Formula, Symmetry, System, Theory, Result
Ag2AuAl, P4/mmm, -, DFT (PBEsol), energy of formation -0.09 eV per atom
Ti2Ni3Rh3, Pmmm, -, r²SCAN+SOC, spin magnetisation 0.21 T
In3AlNP3, Cm, +3.6% shear strain between [001] and [010], r2SCAN meta-GGA, lowest optical phonon at the zone centre (negative if imaginary) 59.11 cm⁻¹
Pt4Pd4Ga, I4/mmm, -, DFT (PBEsol), density of states within about 0.2 eV of the Fermi level 1.002 states/eV per atom; shear modulus (Hill average) 66.29 GPa; Young's modulus (Hill average) 181.9 GPa; elastic constant C11 334.1 GPa; elastic constant C12 156.1 GPa; elastic constant C13 213.2 GPa
CoAgZn2, P4/mmm, -, r2SCAN meta-GGA, reflectance (450 nm) 54 %; reflectance (550 nm) 65 %; reflectance (633 nm) 67 %; reflectance (650 nm) 67 %
Ba2TbNbO6, I4/m, electron carriers, r²SCAN+SOC, highest power factor over relaxation time (300 K) 30 ×10¹⁰ W/(m K² s); highest power factor over relaxation time (600 K) 66 ×10¹⁰ W/(m K² s); highest power factor over relaxation time (900 K) 95 ×10¹⁰ W/(m K² s)
PtAuGa2, Pmc2_1, -, r2SCAN meta-GGA, volume 16.7 Å³ per atom
CaLa2Au8, C2/m, -, r2SCAN meta-GGA, interband ε2 (3 eV) 8.2; interband ε2 (5 eV) 7.0